Free holes in triclinic LaB2O4Cl [P-1] was studied in r2SCAN+SOC, where its thermopower S with 1e+18 carriers/cm³ at 300 K equals 685 μV K⁻¹, its thermopower S with 1e+19 carriers/cm³ at 300 K equals 486 μV K⁻¹, its thermopower S with 1e+20 carriers/cm³ at 300 K equals 288 μV K⁻¹ and its thermopower S with 1e+21 carriers/cm³ at 300 K equals 93 μV K⁻¹.
Within r2SCAN+SOC, free holes in hexagonal Ba3Te2O9 [P6_3/mmc] is found to have a thermopower S with 1e+18 carriers/cm³ at 300 K of 652 μV K⁻¹, a thermopower S with 1e+19 carriers/cm³ at 300 K of 455 μV K⁻¹, a thermopower S with 1e+20 carriers/cm³ at 300 K of 268 μV K⁻¹ and a thermopower S with 1e+21 carriers/cm³ at 300 K of 114 μV K⁻¹.
Holes in CrO3 [Ama2] was studied in r2SCAN+SOC, where its thermopower S with 1e+18 carriers/cm³ at 300 K equals 740 μV K⁻¹, its thermopower S with 1e+19 carriers/cm³ at 300 K equals 541 μV K⁻¹, its thermopower S with 1e+20 carriers/cm³ at 300 K equals 343 μV K⁻¹ and its thermopower S with 1e+21 carriers/cm³ at 300 K equals 150 μV K⁻¹.
Within HSE06+SOC, negative charge carriers (e⁻) in monoclinic Cu2HfSeS2 [C2/m] is found to have a thermopower S with 1e+18 carriers/cm³ at 300 K of -486 μV K⁻¹, a thermopower S with 1e+19 carriers/cm³ at 300 K of -291 μV K⁻¹, a thermopower S with 1e+20 carriers/cm³ at 300 K of -123 μV K⁻¹ and a thermopower S with 1e+21 carriers/cm³ at 300 K of -21 μV K⁻¹.